When Y₅IrTe₄ (I4/mmm, No. 139) is calculated with r2SCAN+rVV10, the maximum ρλ over the transport axes is 172 ×10⁻¹⁶ Ω m². We ran DFT-r2SCAN on Nb₃V₂Mo (Cmmm, No. 65) and found that its maximum ρλ over the transport axes is 20.3 ×10⁻¹⁶ Ω m².